Crystal & Space group & Functional & Result \\
\hline
orthorhombic Hf$_4$GeN$_2$ & Cmcm, orthorhombic & DFT (r2SCAN) & mean Bader charge (Hf) 1.48 e; mean Bader charge (Ge) -1.90 e; mean Bader charge (N) -2.00 e \\
monoclinic Al$_5$AuTi$_6$ & P2/m, monoclinic & DFT (r2SCAN) & mean Bader charge (Ti) 0.89 e; mean Bader charge (Au) -2.49 e; mean Bader charge (Al) -0.57 e \\
rhombohedral Pu$_3$CeNa$_4$S$_8$ & R$\bar{3}$m, rhombohedral & DFT (r2SCAN) & mean Bader charge (Na) 0.87 e; mean Bader charge (Ce) 1.87 e; mean Bader charge (Pu) 1.82 e; mean Bader charge (S) -1.35 e \\
tetragonal CoMnMg & P4mm, tetragonal & DFT (r2SCAN) & mean Bader charge (Mg) 1.21 e; mean Bader charge (Mn) -0.16 e; mean Bader charge (Co) -1.06 e \\
orthorhombic ordered Cu$_2$Te$_{2.5}$Se$_{0.5}$ & Pmmn, orthorhombic & DFT (r2SCAN) & mean Bader charge (Cu) 0.30 e; mean Bader charge (Te) -0.12 e; mean Bader charge (Se) -0.59 e \\
monoclinic C$_3$H$_9$Cl$_2$CuNO$_2$ & P2$_1$/c, monoclinic & r²SCAN+rVV10 & mean Bader charge (N) -1.31 e; mean Bader charge (H) 0.20 e; mean Bader charge (Cu) 1.13 e; mean Bader charge (C) 0.70 e; mean Bader charge (O) -1.20 e; mean Bader charge (Cl) -0.64 e \\
hexagonal CuSr$_6$Sb$_2$ & P$\bar{6}$2m, hexagonal & r²SCAN+rVV10 & mean Bader charge (Sr) 1.20 e; mean Bader charge (Cu) -2.81 e; mean Bader charge (Sb) -2.19 e \\
cubic IrNb$_6$Sb & Pm$\bar{3}$, cubic & DFT (r2SCAN) & mean Bader charge (Nb) 0.56 e; mean Bader charge (Ir) -2.13 e; mean Bader charge (Sb) -1.21 e \\
hexagonal GaZnSm & P6$_3$/mmc, hexagonal & DFT (r2SCAN) & mean Bader charge (Sm) 1.45 e; mean Bader charge (Zn) -0.49 e; mean Bader charge (Ga) -0.97 e \\
MnPdGe & P-62m & DFT (r2SCAN) & mean Bader charge (Mn) 0.86 e; mean Bader charge (Pd) -0.61 e; mean Bader charge (Ge) -0.25 e \\
tetragonal Mg$_3$Sc$_5$ & P4/mmm, tetragonal & DFT (r2SCAN) & mean Bader charge (Sc) 0.61 e; mean Bader charge (Mg) -0.70 e \\
BaMnAlF7 & C2/c & r²SCAN+U & mean Bader charge (Ba) 1.77 e; mean Bader charge (Mn) 1.67 e; mean Bader charge (Al) 2.63 e; mean Bader charge (F) -0.87 e \\
orthorhombic FeTeSe & Pmn2$_1$, orthorhombic & DFT (r2SCAN) & mean Bader charge (Fe) 0.83 e; mean Bader charge (Te) -0.19 e; mean Bader charge (Se) -0.63 e \\
orthorhombic Zn$_7$Ir$_5$Sr & Imm2, orthorhombic & DFT (r2SCAN) & mean Bader charge (Sr) 1.39 e; mean Bader charge (Ir) -0.82 e; mean Bader charge (Zn) 0.39 e \\
monoclinic Mn$_2$CsGeI$_8$ & C2/m, monoclinic & r²SCAN+U+rVV10 & mean Bader charge (Cs) 0.85 e; mean Bader charge (Mn) 1.16 e; mean Bader charge (Ge) 0.82 e; mean Bader charge (I) -0.50 e \\
rhombohedral AuRh$_8$La$_3$ & R$\bar{3}$m, rhombohedral & DFT (r2SCAN) & mean Bader charge (La) 1.49 e; mean Bader charge (Rh) -0.45 e; mean Bader charge (Au) -0.82 e \\
tetragonal GaIr$_4$Sc$_2$Si$_3$ & P$\bar{4}$m2, tetragonal & DFT (r2SCAN) & mean Bader charge (Sc) 1.71 e; mean Bader charge (Ir) -1.98 e; mean Bader charge (Ga) 0.58 e; mean Bader charge (Si) 1.30 e \\
monoclinic Rb$_5$OBr & C2/c, monoclinic & r²SCAN+rVV10 & mean Bader charge (Rb) 0.54 e; mean Bader charge (O) -1.52 e; mean Bader charge (Br) -0.93 e \\
tetragonal AuPdNb & I4mm, tetragonal & DFT (r2SCAN) & mean Bader charge (Nb) 1.05 e; mean Bader charge (Pd) -0.50 e; mean Bader charge (Au) -0.56 e \\
orthorhombic manganese(II) carbonate & Pnma, orthorhombic & r²SCAN+U & mean Bader charge (Mn) 1.62 e; mean Bader charge (C) 2.37 e; mean Bader charge (O) -1.33 e \\
monoclinic Cr$_2$NiCuO$_8$ & C2/m, monoclinic & r²SCAN+U & mean Bader charge (Cu) 1.36 e; mean Bader charge (Ni) 1.45 e; mean Bader charge (Cr) 2.21 e; mean Bader charge (O) -0.90 e \\
cubic In$_2$La$_6$O & Fm$\bar{3}$m, cubic & DFT (r2SCAN) & mean Bader charge (La) 0.89 e; mean Bader charge (In) -1.82 e; mean Bader charge (O) -1.47 e \\
ZrPt12In3 & P4/mmm & DFT (r2SCAN) & mean Bader charge (Zr) 1.96 e; mean Bader charge (Pt) -0.45 e; mean Bader charge (In) 1.13 e \\
orthorhombic Ag$_3$Ba$_2$Te$_4$ & Cmce, orthorhombic & r²SCAN+rVV10 & mean Bader charge (Ag) 0.10 e; mean Bader charge (Ba) 1.36 e; mean Bader charge (Te) -0.76 e \\